Computed values

MS-PBEl gives BaMgZnGa2 in C2, No. 5 (remark: doubtful: it includes the strain energy of another functional's geometry) an energy relative to the I-4m2 order of -6.113 meV/atom.

r²SCAN+rVV10 predicts that Sb2Te2Se(0001) with an iron platinum (100) overlayer (remark: this method failed a lab check: work of separation) has a work of separation of 1.70 J/m².

r2SCAN predicts that CuInSiS4 in I-4, No. 82 (at 300 K) has a median free path (heat carriers) of 150 nm, a median speed (heat carriers) of 2.5 km/s and a median lifetime (heat carriers) of 50 ps.

r²SCAN+rVV10 predicts that In5Te6 in C2/m, No. 12 has a calculated band gap of 0.00 eV.